| Crystal | Space group | Functional | Remark | Compression modulus [GPa] |
|---|---|---|---|---|
| Bi4Ta6Nb13O13 | P4mm, No. 99 | r²SCAN | - | 165 |
| Hf3IrAu2Al3 | P-62m, No. 189 | r²SCAN | - | 162 |
| TmCoSi2 | Cmcm, No. 63 | r²SCAN | - | 138 |
| phenakite-type LiZnAsO4 | - | r²SCAN | - | 79 |
| Sr3Cu2Sn7 | Cmmm | r²SCAN | - | 51 |
| CuSnSb | P3m1, No. 156 | HSE | doubtful: it relaxed to a cell whose proportions differ from the given one's by over 8% | 37 |
| Ti3PdAl2 | Cmmm, No. 65 | GGA-PBEsol | - | 136 |
| C3H9N3O3 | P-1 | r2SCAN+rVV10 | - | 16 |
| RbLaS2 | R-3m, No. 166 | r2SCAN+rVV10 | - | 42 |
| Sr3Fe2(SeO3)6 | R-3c, No. 167 | r2SCAN+U | - | 53 |
| Mn4Rh5Zn | P4/mmm, No. 123 | r²SCAN | - | 184 |
| La2Ir4GaSb3 | P-4m2, No. 115 | r²SCAN | - | 147 |